NpRh2Al2 in I4/mmm was studied in GGA-PBE, where its unit cell volume equals 181.6 Å³ and its number of formula units Z equals 2.
Within r²SCAN, AlHfBO5 in P21/c is found to have a unit cell volume (Z = 4) of 320.6 Å³.
Within vdW-DF-cx, Ti3TaC in Pm-3m is found to have a unit cell volume of 73.84 Å³ and a number of formula units Z of 1.
Within GGA-PBE, Er3Tb5Co2Pb2 in F-43m is found to have a unit cell volume of 2514 Å³ and a number of formula units Z of 8.
LiInSnGeN4 in Pc was studied in r²SCANh, where its unit cell volume (Z = 2) equals 207.8 Å³.
Cs2PbCl2Br2 in I4/mmm was studied in HSE, where its unit cell volume equals 590.0 Å³ and its number of formula units Z equals 2.
Within r²SCAN, Al4Pb in I4/m is found to have a unit cell volume of 195.9 Å³ and a number of atoms in the cell of 10.
Within optB88-vdW, SnGe in P6_3mc is found to have a unit cell volume of 118.9 Å³ and a number of formula units Z of 2.